| Crystal | Symmetry | Functional | Result |
|---|---|---|---|
| orthorhombic Zn3Se2Te | Imm2 | DFT (PBEsol) | unit-cell volume 289.3 Å³; number of formula units Z 2 |
| tetragonal La4Sn2Sb | I-42d | r2SCAN meta-GGA | unit-cell volume (Z = 4) 943.0 Å³ |
| HfNb2N | P4/nmm | r2SCAN meta-GGA | unit-cell volume (8 atoms) 120.7 Å³ |
| tetragonal AgMg2GaS4 | I-42m | vdW-DF3-opt2 | unit-cell volume 353.6 Å³; number of atoms in the cell 16; volume per atom 22.10 Å³ |
| MgLu2Ga | Fm-3m | r2SCAN+rVV10 | unit-cell volume (16 atoms) 356.3 Å³ |
| monoclinic InGa5Te4 | Cm | DFT (PBEsol) | unit-cell volume (20 atoms) 497.5 Å³ |
| cubic GeS | F-43m | DFT-LDA | unit-cell volume (Z = 4) 206.2 Å³ |
| rhombohedral YMg2Zn9 | R-3m | r2SCAN meta-GGA | unit-cell volume (hexagonal axes) 585.7 Å³; number of formula units Z 3 |
| β-quartz GeO2 | P6222 | rigid-ion Morse (force field) | unit-cell volume 153.8 Å³; number of atoms in the cell 9 |
| triclinic MgCdZn4S2Se4 | P1 | DFT (PBEsol) | unit-cell volume (Z = 1) 272.2 Å³; volume per atom 22.68 Å³ |
| orthorhombic ScTaO4 | Cmc21 | DFT (PBE) | unit-cell volume 313.4 Å³; number of atoms in the cell 24 |
| orthorhombic TiW2CN2 | Amm2 | PET-OMat-S (machine-learned potential) | unit-cell volume 123.6 Å³; number of formula units Z 2; volume per atom 10.30 Å³ |
| orthorhombic Co2CSe | Pmn21 | DFT (PBE) | unit-cell volume 95.95 Å³; number of formula units Z 2 |
| trigonal HfTi2CN2 | P3m1 | DFT (PBE) | unit-cell volume (6 atoms) 63.46 Å³; volume per atom 10.58 Å³ |
| tetragonal Hg2TiMnO6 | P4/mmm | SevenNet-l3i5 (machine-learned potential) | unit-cell volume (10 atoms) 117.6 Å³; volume per atom 11.76 Å³ |
| orthorhombic In3AlO6 | Pnma | HSE06 hybrid DFT | unit-cell volume 504.8 Å³; number of formula units Z 4 |